Computed values

[r2SCAN] hcp silver, +0.75% shear strain between [11-20] and [0001]: average distance from each atom to its closest neighbor = 2.886 Å, shortest Ag nearest-neighbour distance = 2.886 Å, distance from Ag to its farthest first-shell neighbor = 2.929 Å
[r2SCAN] SrCaBr2 (R-3m), +3% uniaxial strain along [1-100], other dimensions held: average distance from each atom to its closest neighbor = 3.095 Å, shortest Br nearest-neighbour distance = 3.052 Å, distance from Br to its farthest first-shell neighbor = 3.224 Å
[r2SCAN] dinickel phosphide (I4/mcm, #140), on the lattice of Ni2B: average distance from each atom to its closest neighbor = 2.120 Å, average nearest-neighbor distance at the 10-coordinate P site = 2.122 Å
[HSE06] In₂Ga₂AlSb₅ (I-4m2, #119), (100) surface, 6.7 Å film: average distance from each atom to its closest neighbor = 2.706 Å, slab thickness between the outermost nuclei = 5.105 Å, shortest interatomic distance = 2.656 Å
[r2SCAN] Ta₃Mo₄Cr (P4/mmm, #123), (110) surface, 11.1 Å film: average distance from each atom to its closest neighbor = 2.649 Å, slab thickness between the outermost nuclei = 9.082 Å, shortest interatomic distance = 2.410 Å
[r2SCAN] La₄Bi₃Te (P2/c, #13), +1% biaxial strain in the (100) plane, other dimensions held: average distance from each atom to its closest neighbor = 3.315 Å, shortest Bi nearest-neighbour distance = 3.302 Å, distance from Bi to its farthest first-shell neighbor = 3.342 Å
[r2SCAN] SrRuSb₂ (P4/nmm, #129), (100) surface, 10.9 Å film: average distance from each atom to its closest neighbor = 2.885 Å, slab thickness between the outermost nuclei = 9.050 Å, shortest interatomic distance = 2.536 Å
[r2SCAN] Ca₂PtPdPb₄ (Amm2, #38), on the lattice of Ba2PtPdPb4: average distance from each atom to its closest neighbor = 2.989 Å, average nearest-neighbor distance at the 13-coordinate Ca site = 3.699 Å
[r2SCAN] SrCaCd₂ (Amm2, #38), on the lattice of SrCaAg2: average distance from each atom to its closest neighbor = 3.061 Å, avg. 1NN shell distance (Cd site) = 3.146 Å
[r2SCAN] MoSi (P4/nmm), on the lattice of MoAl: average distance from each atom to its closest neighbor = 2.617 Å, average nearest-neighbor distance at the 14-coordinate Si site = 2.872 Å
[PBEsol] YbHgSn (P6₃mc, #186), (11-20) surface, 9.6 Å film: average distance from each atom to its closest neighbor = 2.977 Å, slab thickness between the outermost nuclei = 7.723 Å, shortest interatomic distance = 2.794 Å
[r2SCAN] Au₂Ag (Cmcm, #63), (100) surface, 4.1 Å film: average distance from each atom to its closest neighbor = 2.816 Å, slab thickness between the outermost nuclei = 2.404 Å, shortest interatomic distance = 2.811 Å
[HSE06] Mg₂Cd₂STe₃ (Cm, #8), (010) surface, 8.9 Å film: average distance from each atom to its closest neighbor = 2.614 Å, slab thickness between the outermost nuclei = 7.441 Å, shortest interatomic distance = 2.398 Å
[r2SCAN] Rb₃RhO₄ (I4/mmm, #139), -3% uniaxial strain along [100], other dimensions held: average distance from each atom to its closest neighbor = 2.227 Å, shortest O nearest-neighbour distance = 1.848 Å, distance from O to its farthest first-shell neighbor = 1.848 Å
[r2SCAN] BaAl₂TiO₆ (R-3, #148), on the lattice of BaAl2HfO6: average distance from each atom to its closest neighbor = 1.998 Å, average nearest-neighbor distance at the 6-coordinate Ti site = 1.997 Å
[HSE06] Sr2CrNbO6 (C2/m), +3% uniaxial strain along [010], other dimensions held (remark: not the ground state): average distance from each atom to its closest neighbor = 2.108 Å, shortest Sr nearest-neighbour distance = 2.623 Å, distance from Sr to its farthest first-shell neighbor = 2.952 Å